V2GeC [P63/mmc] by PBEsol, at 300 K with vibrations, on the crystal relaxed again in that → unit-cell volume 93.20 Å³, number of atoms in the cell 8, volume per atom 11.65 Å³
Rh3Ni [Fmmm] by r²SCAN → unit-cell volume (16 atoms) 209.1 Å³
CaPt2Ge2 [I4/mmm] by r²SCAN → unit-cell volume 189.6 Å³, number of formula units Z 2
Au2IrO3 [C2/m] by r²SCAN → unit-cell volume (Z = 4) 337.4 Å³
LaInI4 [Amm2] by r2SCAN+rVV10 → unit-cell volume 985.0 Å³, number of formula units Z 4
Ge2SnSiN4 [I-4] by r²SCAN → unit-cell volume 223.7 Å³, number of formula units Z 2
Li2MgSnSe3S [P1] by B3LYP → unit-cell volume (8 atoms) 206.3 Å³
TlCa2SbO6 [P2_1/c] by r2SCAN+rVV10 → unit-cell volume 257.6 Å³, number of formula units Z 2
MnCo [P-6m2] by DFT-LDA → unit-cell volume 19.50 Å³, number of formula units Z 1
wurtzite indium(III) arsenide by GGA-PBE → unit-cell volume (Z = 2) 118.4 Å³
CuAu-I ordered InGaAs2 [P-4m2] by DFT-LDA → unit-cell volume (4 atoms) 98.61 Å³
Mg4SSe3 [I-42m] by GGA-PBEsol → unit-cell volume 403.3 Å³, number of formula units Z 2
CaNbF6 [R-3m] by r²SCAN → unit-cell volume (hexagonal axes) 453.4 Å³, number of atoms in the cell 24
CuBi [Pmma] by r2SCAN+rVV10 → unit-cell volume (Z = 4) 173.2 Å³
indium(III) nitride [P-6m2] by DFT-LDA → unit-cell volume 25.76 Å³, number of formula units Z 1, volume per atom 12.88 Å³
Mg5CdPb3 [P3m1] by r²SCAN → unit-cell volume (Z = 1) 242.1 Å³